1. SnZn<sub>2</sub>Ag<sub>4</sub>SiO<sub>8</sub> (P1, No. 1): evGW0@r²SCAN calculated smallest direct gap 1.655 eV
2. InCaCl<sub>3</sub> (Cmcm, No. 63): HSE06 hybrid DFT calculated smallest direct gap 4.427 eV
3. C<sub>26</sub>H<sub>10</sub>N<sub>4</sub> (P-1, No. 2), under 2 GPa: r²SCAN50 (remark: doubtful: the k-mesh, or the interpolation on it, may be too coarse) calculated smallest direct gap 2.508 eV
4. Ba5Se4Te (Immm), on the lattice of Pb5Se4Te: DFT-LDA calculated smallest direct gap 0.977 eV